First-principles data

When ilmenite NiTiO3 [No. 148] is calculated with B3LYP, the calculated band-gap energy is 4.45 eV.
When a neutral Zn vacancy (V_Zn) in Zn2In2O5 [No. 160] is calculated with DFT-r2SCAN, the change in net magnetic moment per vacancy is 0.00 μ_B.
When TaNb2Se4S2 [No. 8] is calculated with r2SCAN+rVV10, the shear modulus is 27.3 GPa, the modulus of elasticity in tension is 69.0 GPa, the ν is 0.26, the crystallographic density D_x is 6.40 g/cm3, the bulk modulus is 37.4 GPa and the universal anisotropic index is 5.9.
When WTe2Cl6 [No. 14] is calculated with r2SCAN+U+rVV10, the E_hull is 42 meV atom⁻¹ and the crystallographic density D_x is 4.17 g/cm3.
When Cd7Se5Te2 [No. 160] is calculated with Stillinger-Weber (force field), the arithmetic mean of the Voigt and Reuss shear moduli is 26.40 GPa, the VRH-averaged elastic modulus E is 67.17 GPa, the single-crystal elastic constant C11 is 85.05 GPa, the single-crystal elastic constant C12 is 31.31 GPa, the single-crystal elastic constant C13 is 29.31 GPa and the single-crystal elastic constant C33 is 92.21 GPa.
We ran r2SCAN+D3(BJ) on HfSeTe [No. 156] (+2.4% axial strain in the [11-20] direction) and found that its lowest q = 0 optical phonon frequency ν_opt (minus sign if imaginary) is 16.34 cm^-1.
When RbLi2Sb [No. 160] is calculated with DFT-HSE06 (remark: doubtful: it includes the strain energy of another functional's geometry), the formation energy per atom is -0.62 eV atom⁻¹.
We ran DFT-r2SCAN on Nb2PdPt9 [No. 123] and found that its avg. Bader vol. (Nb) is 11.4 Å^3, its avg. Bader vol. (Pd) is 14.3 Å^3 and its avg. Bader vol. (Pt) is 16.5 Å^3.